Computed values

magnesium zinc vanadium oxide (Mg3ZnV8O16) (space group C2, No. 5) by r2SCAN+U -> C_V,m at 50 K 34 J/(mol K), C_V,m at 100 K 148 J/(mol K), C_V,m at 200 K 384 J/(mol K), C_V,m at 298 K 512 J/(mol K), C_V,m at 600 K 644 J/(mol K), C_V,m at 1000 K 678 J/(mol K)
ordered CaTe0.2Se0.8 (space group I4/m, No. 87) by r2SCAN+rVV10 -> lattice vibrational entropy at 50 K 7.0 J/(mol K), lattice vibrational entropy at 100 K 24.8 J/(mol K), lattice vibrational entropy at 200 K 53.0 J/(mol K), lattice vibrational entropy at 298 K 71.4 J/(mol K), lattice vibrational entropy at 600 K 105.6 J/(mol K), lattice vibrational entropy at 1000 K 130.8 J/(mol K)
bismuth scandium sulfide (BiScS2) (space group P3m1, No. 156) by r2SCAN+rVV10 -> ΔE_hull 77 meV/atom, cohesive energy E_c 4.63 eV atom⁻¹, density of states at the Fermi level 0.14 per eV per atom, γ_bare 1.36 mJ/(mol K²), ρ 5.58 g/cm3, heat of formation with spin-orbit effects included -1.402 eV atom⁻¹
intermetallic Cu5Au (space group Amm2, No. 38) by r2SCAN meta-GGA -> ΔE_hull 49 meV/atom, cohesive energy E_c 3.79 eV atom⁻¹, density of states at the Fermi level 0.30 per eV per atom, γ_bare 4.20 mJ/(mol K²), ρ 11.29 g/cm3, heat of formation with spin-orbit effects included 0.012 eV atom⁻¹
lanthanum manganese phosphide (La2Mn12P7) (space group P-6, No. 174) by r2SCAN meta-GGA -> ΔE_hull 24 meV/atom, cohesive energy E_c 4.07 eV atom⁻¹, density of states at the Fermi level 0.55 per eV per atom, γ_bare 27.1 mJ/(mol K²), ρ 6.06 g/cm3
rubidium manganese selenide (Rb2MnSe3) (space group Cmcm, No. 63) by r2SCAN+rVV10 -> ΔE_hull 74 meV/atom, cohesive energy E_c 3.25 eV atom⁻¹, density of states at the Fermi level 0.09 per eV per atom, γ_bare 1.32 mJ/(mol K²), ρ 4.23 g/cm3
CeCm3N4 (space group Cmmm, No. 65) by r2SCAN meta-GGA -> ΔE_hull 4 meV/atom, cohesive energy E_c 5.91 eV atom⁻¹, density of states at the Fermi level 0.46 per eV per atom, γ_bare 1.30 ×10⁻⁴ k_B/K per atom, ρ 12.14 g/cm3, total magnetic moment 0.00 μB per formula unit
lead strontium sulfide (Pb2SrS3) (space group P-3m1, No. 164) by DFT (PBEsol) -> entropy at 298.15 K 247.20 J/(mol K)
Y6PtTe3S2 (space group C2/m, No. 12) by r2SCAN+rVV10 -> ΔE_hull 22 meV/atom, cohesive energy E_c 5.61 eV atom⁻¹, density of states at the Fermi level 0.33 per eV per atom, γ_bare 9.2 mJ/(mol K²), ρ 6.30 g/cm3, heat of formation with spin-orbit effects included -1.789 eV atom⁻¹
intermetallic Sc2Ru4GaAl (space group P4/mmm, No. 123) by r2SCAN meta-GGA -> ΔE_hull 49 meV/atom, cohesive energy E_c 5.49 eV atom⁻¹, density of states at the Fermi level 1.07 per eV per atom, γ_bare 20.08 mJ/(mol K²), ρ 8.31 g/cm3
Tb11CdAuGe8Si3O42 (space group P-3m1), element: Ge by PBEsol, harmonic -> top-to-bottom frequency ratio of the lowest-lying gap in the PBEsol phonon spectrum (1 when there is no gap) 1, ZPE (PBEsol) 70.2 meV/atom, harmonic lattice entropy at 298 K from PBEsol phonons 1208 J/(mol K), average Ge vibrational frequency (PBEsol) 267 cm^-1, average force constant of the Ge atoms from DFT-PBEsol 363 N/m, 1D u_rms (Ge, 0 K, PBEsol) 0.0323 angstrom
Ca2CdC3N6 (space group C2/m, No. 12) by DFT (PBEsol) (remark: doubtful: it relaxed to a cell whose proportions differ from the given one's by over 8%) -> mean linear expansion coefficient α at 300 K 9.764 ppm/K, Gruneisen gamma at 300 K 1.048, constant-pressure heat capacity at 300 K 208.8 J/(mol K), entropy at 298.15 K 229.7 J/(mol K)